Computed values

DFT (PBEsol) predicts that SmZn2Al2 in I4/mmm (remark: not the ground state) has a net magnetic moment μ of 1.16 Bohr magnetons per atom. r²SCAN+U+rVV10 predicts that CrFr2Br4 in I4/mmm, tetragonal has a net magnetic moment μ of 0.57 Bohr magnetons per atom. r²SCAN+rVV10 gives Sn5In2Ni9Cs in P-6m2, hexagonal a net magnetic moment μ of 0.00 Bohr magnetons per atom. r²SCAN+rVV10 gives V4CN in P-3m1, trigonal a net magnetic moment μ of 0.00 Bohr magnetons per atom. MS1 gives MoBaSe3 in P6_3/mmc, hexagonal (3 GPa) a net magnetic moment μ of 0.27 Bohr magnetons per atom. r2SCAN meta-GGA gives ZnNiY2Si2 in P-6m2, hexagonal a net magnetic moment μ of 0.00 Bohr magnetons per atom. r²SCAN+rVV10 gives PuCe2Rb3S6 in C2/m, monoclinic a net magnetic moment μ of 0.58 Bohr magnetons per atom. r²SCAN+U predicts that Cr3MgO9 in Cc, monoclinic has a net magnetic moment μ of 0.00 Bohr magnetons per atom. r2SCAN meta-GGA gives CdCuRb2F6 in P4/mmm, tetragonal a net magnetic moment μ of 0.00 Bohr magnetons per atom. r2SCAN meta-GGA gives Al3B2 in C2/m a net magnetic moment μ of 0.00 Bohr magnetons per atom. r2SCAN meta-GGA gives CeSr2Rb3O6 in C2/m, monoclinic a net magnetic moment μ of 0.08 Bohr magnetons per atom. HSE06+D3 gives Mn2Te2Se in P6_3/mmc, hexagonal (remark: the magnetic order is undecided) a net magnetic moment μ of 1.60 Bohr magnetons per atom. r²SCAN+rVV10 predicts that C12H14CuN4O4 in Fdd2 has a net magnetic moment μ of 0.00 Bohr magnetons per atom. r2SCAN meta-GGA gives Fe2BaGeN2 in P2_1/m, monoclinic a net magnetic moment μ of 0.00 Bohr magnetons per atom. r2SCAN meta-GGA gives Rh5SrAs2 in Immm, orthorhombic a net magnetic moment μ of 0.00 Bohr magnetons per atom. r2SCAN meta-GGA predicts that Co7Ni8Ga in P4/mmm has a net magnetic moment μ of 1.10 Bohr magnetons per atom. r2SCAN meta-GGA predicts that LaGdZn6Si3 in P-6 has a net magnetic moment μ of 0.00 Bohr magnetons per atom. r2SCAN meta-GGA gives Li2TcO3 in C2/c a net magnetic moment μ of 0.00 Bohr magnetons per atom. r²SCAN+rVV10 predicts that the (100) face of Cr3NAs in I4/mcm, tetragonal (10.5 Å thick layer) (remark: doubtful: the cells may be in different spin or electronic states, so their differences needn't come from the stated change) has a net magnetic moment μ of 1.19 Bohr magnetons per atom. r²SCANh gives Al2CuLiS4 in Pc, monoclinic a net magnetic moment μ of 0.00 Bohr magnetons per atom. r2SCAN meta-GGA gives ThCo2P2 in P4/nmm a net magnetic moment μ of 0.00 Bohr magnetons per atom. r2SCAN meta-GGA predicts that Pd6FeSc in Fm-3m, cubic has a net magnetic moment μ of 0.53 Bohr magnetons per atom. DFT (PBEsol) predicts that the (001) face of Co5MoTi6 in Immm, orthorhombic (6.3 Å thick layer) has a net magnetic moment μ of 0.00 Bohr magnetons per atom. r²SCAN+rVV10 predicts that LiCu4Mg10In5Te20 in I-4 has a net magnetic moment μ of 0.00 Bohr magnetons per atom. r2SCAN meta-GGA gives Fe3MnGeTe2 in P6_3/mmc, hexagonal (remark: the magnetic order is undecided) a net magnetic moment μ of 0.46 Bohr magnetons per atom. r2SCAN meta-GGA predicts that InNb2O6 in P42/mnm (remark: the magnetic order is undecided) has a net magnetic moment μ of 0.11 Bohr magnetons per atom. DFT (PBEsol) gives FeVF6 in Fm-3m (on the lattice of FeNbF6) (remark: doubtful: the cells may be in different spin or electronic states, so their differences needn't come from the stated change) a net magnetic moment μ of 0.70 Bohr magnetons per atom. r2SCAN meta-GGA gives GdOH in R-3m, rhombohedral (fixed AcOH cell) a net magnetic moment μ of 2.33 Bohr magnetons per atom. r2SCAN meta-GGA gives Au3Ir2 in P-3m1, trigonal a net magnetic moment μ of 0.00 Bohr magnetons per atom. r2SCAN meta-GGA predicts that Fe3SrKO6 in C222_1, orthorhombic has a net magnetic moment μ of 0.00 Bohr magnetons per atom. r2SCAN meta-GGA predicts that Co4LaCa in R3m, rhombohedral has a net magnetic moment μ of 0.82 Bohr magnetons per atom. DFT (PBEsol) predicts that NiCo3Fe3 in I4mm, tetragonal has a net magnetic moment μ of 1.80 Bohr magnetons per atom.